| Compound | Symmetry | Case | measured | Functional | Remark | Surface energy [J m⁻²] |
|---|---|---|---|---|---|---|
| CdMnAlF$_7$(10-1) surface | P2$_1$/m, monoclinic | - | - | r²SCAN+U | - | 0.59 |
| MgPSe2S | C2/m | (001) surface, ending in 2 Se over S | - | r²SCAN+rVV10 | - | 0.13 |
| Ti(001) surface | Fmmm, orthorhombic | top layer Ti, then Ti | Ti (phase not stated): mean surface energy 1.7 J/m² (high temperature, printed temperature unit doubtful) | r2SCAN meta-GGA | - | 1.79 |
| La$_8$AgSn$_2$(100) surface | C2/m, monoclinic | 9.4 Å film | - | GGA-PBEsol | - | 0.97 |
| BeGeN$_2$(100) surface | Pna2$_1$, orthorhombic | top layer BeGeN$_2$, then BeGeN$_2$ | - | r2SCAN meta-GGA | - | 2.20 |
| melilite-type Ba$_2$CuGe$_2$O$_7$(201) surface | - | top layer O, then O, O, O, Ge, Ge and Ba$_2$O | - | r2SCAN meta-GGA | - | 0.71 |
| ZrTa$_2$C(100) surface | Cmmm, orthorhombic | - | - | r²SCAN+rVV10 | - | 2.58 |
| NaHF$_2$(001) surface | Pnnm, orthorhombic | 6.9 Å film | - | SCAN | doubtful: it includes the strain energy of another functional's geometry | 0.36 |
| Sc$_2$ZrCo$_9$(10-14) surface | R-3m, rhombohedral | - | - | r2SCAN meta-GGA | - | 2.22 |
| K3MnCrO8 | R3m | (11-20) surface, ending in 2 O over K3MnCrO4 | - | r2SCAN meta-GGA | - | 0.30 |
| In$_2$MoO$_6$(101) surface | P4$_2$/mnm, tetragonal | top layer InO, then O | - | r2SCAN meta-GGA | - | 0.88 |
| Sm$_3$Au$_3$Sb$_4$(110) surface | I-43d, cubic | - | - | r2SCAN meta-GGA | may be polar | 0.99 |